MACE-MPA-0 (machine-learned potential) predicts that cubic C1 Mg1 Zr3 (space group No. 221) has a bulk modulus of 113 GPa.
r²SCAN predicts that tetragonal Cu1 Ga4 Pd3 Y2 (space group No. 115) has a bulk modulus of 110 GPa.
GGA-PBEsol predicts that monoclinic Al4 Ca2 La1 Si4 Y1 (space group No. 12) has a bulk modulus of 70 GPa.
r2SCAN+rVV10 gives orthorhombic As3 Ba3 Nb1 O1 (space group No. 62) a bulk modulus of 42 GPa.
r2SCAN+rVV10 gives orthorhombic Ca1 In2 Te4 (space group No. 66) a bulk modulus of 29 GPa.
HSE06 gives tetragonal Mg1 Pd4 Sb3 Sr2 (space group No. 115) (remark: doubtful: the cell is unstable against strain in DFT) a bulk modulus of 78 GPa.
r²SCAN predicts that tetragonal As32 Be16 Fe1 Ge8 Sn7 (space group No. 81) has a bulk modulus of 72 GPa.
GGA-PBEsol predicts that B2CSe (space group I-42d) has a bulk modulus of 200 GPa.
r2SCAN+rVV10 predicts that triclinic Al1 Hg2 Li1 Mg2 S6 (space group No. 1) has a bulk modulus of 52 GPa.
r²SCAN gives orthorhombic Cu1 S1 Sb1 (space group No. 31) a bulk modulus of 78 GPa.
MACE-MPA-0+D3(BJ) (machine-learned potential) predicts that orthorhombic Ba3 Br5 P1 Sr1 (space group No. 44) has a bulk modulus of 25 GPa.
GGA-PBEsol gives tetragonal Al1 Fe2 Mo1 N1 (space group No. 123) a bulk modulus of 218 GPa.